{"compound": "BaBiO₂Cl", "space_group": "Cmcm", "method": "GGA-PBEsol", "softest optical mode frequency at q = 0 (negative if unstable) [cm-1]": 75.73, "isotropic average of the lattice thermal conductivity tensor at 300 K [W/mK]": 3.053, "κ_l,avg (300 K, no isotope scattering) [W/mK]": 3.062}
{"compound": "KTiO₃", "space_group": "C2/m", "system": "in the KHfO₃ lattice", "method": "HSEsol+SOC", "softest optical mode frequency at q = 0 (negative if unstable) [cm-1]": -140.9}
{"compound": "Mg₃Hg₄S₅Se₂", "space_group": "R3m", "method": "GGA-PBEsol", "softest optical mode frequency at q = 0 (negative if unstable) [cm-1]": 16.97}
{"compound": "Sc₂RuPt", "space_group": "P4/mmm", "system": "+3% biaxial strain parallel to (100)", "method": "r2SCAN meta-GGA", "softest optical mode frequency at q = 0 (negative if unstable) [cm-1]": 114.7}
{"compound": "Mn₅Al₂", "space_group": "R-3m", "method": "GGA-PBEsol", "remark": "doubtful", "softest optical mode frequency at q = 0 (negative if unstable) [cm-1]": 157.2}
{"compound": "Y₂AsO₂", "space_group": "I4/mmm", "method": "SevenNet-l3i5 (machine-learned potential)", "softest optical mode frequency at q = 0 (negative if unstable) [cm-1]": 57.46}
{"compound": "Na2GeN2", "space_group": "I4/mmm", "system": "+0.75% biaxial strain in the (100) plane", "method": "SOGGA", "softest optical mode frequency at q = 0 (negative if unstable) [cm-1]": 95.17}
{"compound": "Ti₃AsN₂", "space_group": "P6₃/mmc", "method": "GGA-PBEsol", "softest optical mode frequency at q = 0 (negative if unstable) [cm-1]": 96.30, "phonon-limited in-plane resistivity ρ_ab at 300 K [uOhm cm]": 46.30, "300 K lattice-scattering resistivity along c [uOhm cm]": 32.02, "electron-phonon interaction constant lambda": 0.836, "mean free path l_e of conduction electrons at 300 K [nm]": 2.845}
{"compound": "BeZn₄SSe₄", "space_group": "R3m", "method": "HSE06 hybrid DFT", "softest optical mode frequency at q = 0 (negative if unstable) [cm-1]": 41.17}
{"compound": "Ir₂CuSn", "space_group": "Fm-3m", "method": "HSE06 hybrid DFT", "softest optical mode frequency at q = 0 (negative if unstable) [cm-1]": 137.6}
{"compound": "C15 TaV₂", "system": "+1.6% biaxial (111) strain at constant perpendicular cell length", "method": "HISS", "softest optical mode frequency at q = 0 (negative if unstable) [cm-1]": -137.1}
{"compound": "Nb₂Rh", "space_group": "I4/mcm", "method": "PET-OMat-S (machine-learned potential)", "softest optical mode frequency at q = 0 (negative if unstable) [cm-1]": 69.68}
{"compound": "MgHgO₂", "space_group": "R-3m", "system": "under uniaxial strain of -1% in the [1-100] direction", "method": "GGA-PBEsol", "softest optical mode frequency at q = 0 (negative if unstable) [cm-1]": 128.4}
{"compound": "NaHgBiF₆", "space_group": "P3", "method": "r2SCAN meta-GGA", "softest optical mode frequency at q = 0 (negative if unstable) [cm-1]": 55.80, "average electronic part of the relative permittivity": 3.093, "polarization-averaged long-wavelength refractive index": 1.759, "birefringence Δn (n_e − n_o)": 0.048}
{"compound": "GaAl4P5", "space_group": "R3m", "method": "PET-OMAD-S+D3(BJ) (machine-learned potential)", "softest optical mode frequency at q = 0 (negative if unstable) [cm-1]": 59.99, "isotropic average of the lattice thermal conductivity tensor at 300 K [W/mK]": 42.21, "lattice thermal conductivity κ_⊥ (normal to c) at 300 K [W/mK]": 49.64, "lattice thermal conductivity parallel to c (300 K) [W/mK]": 27.34, "κ_l,avg (300 K, no isotope scattering) [W/mK]": 42.81}
{"compound": "NbMo₄Si", "space_group": "Amm2", "method": "r2SCAN meta-GGA", "softest optical mode frequency at q = 0 (negative if unstable) [cm-1]": 106.9}
{"compound": "TlCdInCl₆", "space_group": "P312", "system": "in the TlHgInCl₆ lattice", "method": "r2SCAN meta-GGA", "softest optical mode frequency at q = 0 (negative if unstable) [cm-1]": 34.03}
{"compound": "WPt₂Cu", "space_group": "P4/mmm", "method": "PET-OMat-S (machine-learned potential)", "softest optical mode frequency at q = 0 (negative if unstable) [cm-1]": 93.08}
{"compound": "Sc2TiO5", "space_group": "Cmc21", "method": "GGA-PBEsol", "softest optical mode frequency at q = 0 (negative if unstable) [cm-1]": 43.74}
{"compound": "VPd", "space_group": "Pmma", "method": "GGA-PBEsol", "softest optical mode frequency at q = 0 (negative if unstable) [cm-1]": 83.62}
{"compound": "LaGa₃", "space_group": "Pmmn", "method": "HSE06 hybrid DFT", "softest optical mode frequency at q = 0 (negative if unstable) [cm-1]": 73.60}
{"compound": "AuIn₂", "space_group": "Fm-3m", "system": "under uniaxial strain of +1.6% in the [111] direction", "method": "AM05", "softest optical mode frequency at q = 0 (negative if unstable) [cm-1]": 116.4}
{"compound": "PtAg", "space_group": "R-3m", "system": "in the PtPd lattice", "method": "r2SCAN meta-GGA", "softest optical mode frequency at q = 0 (negative if unstable) [cm-1]": 93.86}
{"compound": "V₅Ru", "space_group": "Cmmm", "system": "-0.75% biaxial strain parallel to (100)", "method": "GGA-PBEsol", "softest optical mode frequency at q = 0 (negative if unstable) [cm-1]": 215.9}
{"compound": "CdPbF₆", "space_group": "R-3", "system": "in the MgPbF₆ lattice", "method": "SevenNet-0 (machine-learned potential)", "softest optical mode frequency at q = 0 (negative if unstable) [cm-1]": 88.33}
{"compound": "CsCuAlF6", "space_group": "C2", "system": "on the lattice of CsAgAlF6", "method": "SevenNet-0 (machine-learned potential)", "softest optical mode frequency at q = 0 (negative if unstable) [cm-1]": 43.48}
{"compound": "BaIrNiGa", "space_group": "R3m", "method": "MACE-MPA-0 (machine-learned potential)", "softest optical mode frequency at q = 0 (negative if unstable) [cm-1]": 43.82}
{"compound": "PbRuTeO₆", "space_group": "P312", "system": "pressure: 10 GPa", "method": "vdW-DF2", "softest optical mode frequency at q = 0 (negative if unstable) [cm-1]": 85.73}
{"compound": "V₆RhSi", "space_group": "Pm-3", "method": "GGA-PBEsol", "softest optical mode frequency at q = 0 (negative if unstable) [cm-1]": 168.4}
{"compound": "UCuGa", "space_group": "P-62m", "method": "SevenNet-l3i5 (machine-learned potential)", "remark": "doubtful: it relaxed to a cell whose proportions differ from the given one's by over 8%", "softest optical mode frequency at q = 0 (negative if unstable) [cm-1]": -79.72}
{"compound": "Mg2Al2S3Te2", "space_group": "P-3m1", "system": "-0.8% biaxial strain in the (0001) plane", "method": "r²SCAN+D3(BJ)", "softest optical mode frequency at q = 0 (negative if unstable) [cm-1]": 32.11}
{"compound": "Ge₃Si₅", "space_group": "R3m", "system": "+1.6% [0001] uniaxial strain, lateral dimensions fixed", "method": "HSE06 hybrid DFT", "softest optical mode frequency at q = 0 (negative if unstable) [cm-1]": 65.70}